Calculated properties

Calculations on Na on ZnS(110) with r2SCAN with HSE06 band edges (remark: this method failed a lab check: a barrier's change between two contacts on one III–V crystal; this method failed a lab check: a barrier's change between two nitrides or other such compounds on Si or Ge) yield an electron barrier of 0.39 eV and a hole barrier of 2.97 eV.

With r2SCAN+rVV10 with HSE06 band edges, we obtain for Fm-3m Co(110) on Pnma LaYO3(001) (remark: this method failed a lab check: a barrier's change between two metals on one substrate) an electron barrier of 2.77 eV and a hole barrier of 3.59 eV.